Computed values

Q: What does PET-MAD-S 1.6+D3(BJ) (machine-learned potential) give for tetragonal Ga₂AgLiTe₄ (I4̄)?
A: The unit cell volume is 472.8 Å³, the number of atoms in the cell is 16 and the volume per atom is 29.55 Å³.

Q: What does r2SCAN meta-GGA give for cubic Sr₃SbBr₃ (I4₁32)?
A: The unit cell volume is 2162 Å³ and the number of atoms in the cell is 56.

Task: estimate the SevenNet-0 (machine-learned potential) result for monoclinic Pd₅Ta (P2/m).
Answer: cell volume (Z = 1) 94.02 Å³

Task: estimate the HSE12 result for tetragonal Ir₂Ti₂Y (I4/mmm).
Answer: unit-cell volume 190.2 Å³ and number of formula units Z 2